compound & symmetry & theory & result \\
\hline
AlMgNi2 & P4/mmm & HSE06 & unit cell volume (Z = 1) 51.12 Å³; volume per atom 12.78 Å³ \\
Mn3P2Zr & C2/m & r2SCAN & unit-cell volume 488.5 Å³; number of atoms in the cell 36 \\
Br3HK4 & Pm-3m & PBEsol & unit cell volume 267.8 Å³; number of formula units Z 1 \\
NV2Zr & P4/nmm & PET-OMat-S (machine-learned potential) & cell volume 105.3 Å³; number of atoms in the cell 8; volume per atom 13.16 Å³ \\
WCo3 & P4/mmm & PBEsol & volume of the conventional unit cell 93.29 Å³; number of atoms in the cell 8 \\
Mg5Ag & R32 & PW91 & unit-cell volume (hexagonal axes) 377.7 Å³; number of atoms in the cell 18; volume per atom 20.98 Å³ \\
KGaGeO4 & C2 & MACE-MPA-0 (machine-learned potential) & unit cell volume (Z = 6) 718.1 Å³ \\
H3Nb2Se6Ta & Cm & rVV10 & unit cell volume (Z = 2) 418.6 Å³; volume per atom 17.44 Å³ \\
Si4TaTi2Zr & Pm & AM05 & unit cell volume 122.3 Å³; number of formula units Z 1; volume per atom 15.28 Å³ \\
Co3Si5Zr2 & Ibam & r2SCAN & volume of the unit cell (Z = 4) 543.2 Å³ \\
KScTi2O6 & P4/mmm & PBE & unit-cell volume (10 atoms) 115.6 Å³ \\
HfS2Te2W & P-6m2 & vdW-DF2 & volume of the conventional unit cell 159.8 Å³; number of atoms in the cell 6 \\
Ge3Pt4Si5 & P-43m & HSE06 & conventional cell volume 199.8 Å³; number of formula units Z 1 \\
OTi6 & Cmmm & MS-PBEl & unit cell volume (14 atoms) 212.5 Å³ \\
B6Sb & R-3m & r2SCAN & unit-cell volume (hexagonal axes) 434.8 Å³; number of atoms in the cell 42 \\
GeNa2O3 & Cmc21 & PET-OMat-S (machine-learned potential) & volume of the unit cell (Z = 4) 346.1 Å³; volume per atom 14.42 Å³ \\